- luberoite (Pt5Se4): r2SCAN+rVV10, corrected for spin-orbit coupling E_form -0.34 eV atom⁻¹ [experimental value: formation enthalpy = -265.4 kJ/mol (298 K)]
- rhombohedral BaBiO3 [R-3], Re substituting for Bi (site 1 of 2), 1 in 6: DFT-PBEsol ΔE_sub -3.83 eV